Simulation summary

Task: estimate the r2SCAN shifted to the HSE06 gap result for Rb$_{3}$K$_{2}$TlF$_{6}$ in C2/m, No. 12.
Answer: refractive index extrapolated to infinite wavelength 1.54, electronic part of the relative permittivity (ε$_{el}$) 2.37, index of refraction at 589 nm 1.56, Δn (long-wavelength limit) 0.009, Δn(589 nm) 0.012 and Abbe number 42

Q: What does r2SCAN+rVV10 shifted to the HSE06 gap give for Cs₂CeAg₂Te₄ in C2/m?
A: The refractive index extrapolated to infinite wavelength is 2.75, the electronic part of the relative permittivity (ε$_{el}$) is 7.59, the index of refraction at 589 nm is 2.81, the Δn (long-wavelength limit) is 0.438, the Δn(589 nm) is 0.181 and the direct-transition absorption onset at α = 1 × 10⁴ cm⁻¹ is 1.11 eV.

Q: What does r2SCAN+rVV10 shifted to the HSE06 gap give for NaGaHfCl$_{6}$ in P-31c, No. 163?
A: The refractive index extrapolated to infinite wavelength is 1.88, the electronic part of the relative permittivity (ε$_{el}$) is 3.53, the index of refraction at 589 nm is 1.94, the Δn (long-wavelength limit) is 0.000, the Δn(589 nm) is 0.004 and the Abbe number is 19.

Q: What does r2SCAN+rVV10 shifted to the HSE06 gap give for NaTlO in Pmmn, No. 59?
A: The refractive index extrapolated to infinite wavelength is 2.64, the electronic part of the relative permittivity (ε$_{el}$) is 6.96, the index of refraction at 589 nm is 3.54, the Δn (long-wavelength limit) is 0.206, the Δn(589 nm) is 1.147 and the direct-transition absorption onset at α = 1 × 10⁴ cm⁻¹ is 1.91 eV.

Q: What does r2SCAN+rVV10 shifted to the HSE06 gap give for Ag3NbSe4 in P-43m?
A: The refractive index extrapolated to infinite wavelength is 2.50, the electronic part of the relative permittivity (ε$_{el}$) is 6.26, the index of refraction at 589 nm is 2.77, the direct-transition absorption onset at α = 1 × 10⁴ cm⁻¹ is 2.65 eV, the calculated offset of the absorption onset above the band gap is 0.47 eV and the direct-transition absorption onset at α = 10 × 10⁴ cm⁻¹ is 2.82 eV.

Task: estimate the r2SCAN shifted to the HSE06 gap result for RbTl$_{2}$CdF$_{5}$ in Immm, No. 71.
Answer: refractive index extrapolated to infinite wavelength 1.74, electronic part of the relative permittivity (ε$_{el}$) 3.04, index of refraction at 589 nm 1.78, Δn (long-wavelength limit) 0.002, Δn(589 nm) 0.006 and Abbe number 26

Q: What does r2SCAN+rVV10 shifted to the HSE06 gap give for C$_{4}$H$_{5}$N$_{3}$BrCl in P-1, No. 2?
A: The refractive index extrapolated to infinite wavelength is 1.84, the electronic part of the relative permittivity (ε$_{el}$) is 3.39, the index of refraction at 589 nm is 1.90, the Δn (long-wavelength limit) is 0.474, the Δn(589 nm) is 0.524 and the Abbe number is 17.

Task: estimate the r2SCAN shifted to the HSE06 gap result for Lu$_{3}$TaO$_{7}$ in Pnma, No. 62.
Answer: refractive index extrapolated to infinite wavelength 2.02, electronic part of the relative permittivity (ε$_{el}$) 4.10, index of refraction at 589 nm 2.06, Δn (long-wavelength limit) 0.050, Δn(589 nm) 0.056 and Abbe number 42

Task: estimate the r2SCAN+rVV10 shifted to the HSE06 gap result for Rb$_{2}$S$_{2}$ in P-62m, No. 189.
Answer: refractive index extrapolated to infinite wavelength 1.78, electronic part of the relative permittivity (ε$_{el}$) 3.18, index of refraction at 589 nm 1.83, Δn (long-wavelength limit) 0.213, Δn(589 nm) 0.239 and Abbe number 21

Q: What does r2SCAN shifted to the HSE06 gap give for Na2Zn2O3 in P43212?
A: The refractive index extrapolated to infinite wavelength is 1.80, the electronic part of the relative permittivity (ε$_{el}$) is 3.24, the index of refraction at 589 nm is 1.87, the Δn (long-wavelength limit) is 0.008, the Δn(589 nm) is 0.006 and the Abbe number is 12.

Q: What does r2SCAN shifted to the HSE06 gap give for ZnBeSe$_{2}$ in Pna2$_{1}$, No. 33?
A: The refractive index extrapolated to infinite wavelength is 2.41, the electronic part of the relative permittivity (ε$_{el}$) is 5.81, the index of refraction at 589 nm is 2.52, the Δn (long-wavelength limit) is 0.033, the Δn(589 nm) is 0.039 and the Abbe number is 19.

Q: What does r2SCAN+rVV10 shifted to the HSE06 gap give for K$_{3}$Sm$_{2}$AcSe$_{6}$ in C2/m, No. 12?
A: The refractive index extrapolated to infinite wavelength is 2.25, the electronic part of the relative permittivity (ε$_{el}$) is 5.06, the index of refraction at 589 nm is 2.39, the Δn (long-wavelength limit) is 0.121, the Δn(589 nm) is 0.162 and the Abbe number is 11.

Q: What does r2SCAN+rVV10 shifted to the HSE06 gap give for C$_{9}$H$_{15}$NO$_{7}$S in P1, No. 1?
A: The refractive index extrapolated to infinite wavelength is 1.59, the electronic part of the relative permittivity (ε$_{el}$) is 2.52, the index of refraction at 589 nm is 1.60, the Δn (long-wavelength limit) is 0.041, the Δn(589 nm) is 0.042 and the Abbe number is 79.

Q: What does r2SCAN+rVV10 shifted to the HSE06 gap give for K$_{4}$Au$_{2}$BiSb in Amm2, No. 38?
A: The refractive index extrapolated to infinite wavelength is 2.85, the electronic part of the relative permittivity (ε$_{el}$) is 8.12, the index of refraction at 589 nm is 3.95, the Δn (long-wavelength limit) is 0.722, the Δn(589 nm) is 1.763 and the direct-transition absorption onset at α = 1 × 10⁴ cm⁻¹ is 1.83 eV.

Q: What does r2SCAN+rVV10 shifted to the HSE06 gap give for KBiPo$_{2}$ in R-3m, No. 166?
A: The refractive index extrapolated to infinite wavelength is 3.83, the electronic part of the relative permittivity (ε$_{el}$) is 14.7, the index of refraction at 589 nm is 4.71, the Δn (long-wavelength limit) is 0.667, the Δn(589 nm) is 0.322 and the direct-transition absorption onset at α = 1 × 10⁴ cm⁻¹ is 1.05 eV.

Task: estimate the r2SCAN shifted to the HSE06 gap result for CeGdCu$_{2}$O$_{2}$S$_{2}$ in P4mm, No. 99.
Answer: refractive index extrapolated to infinite wavelength 2.36, electronic part of the relative permittivity (ε$_{el}$) 5.55, index of refraction at 589 nm 2.44, Δn (long-wavelength limit) 0.094, Δn(589 nm) 0.120 and direct-transition absorption onset at α = 1 × 10⁴ cm⁻¹ 2.70 eV